Hf$_{3}$C$_{2}$ (C2/m) | DFT (r2SCAN) | magnetic moment per formula unit: 0.00 μB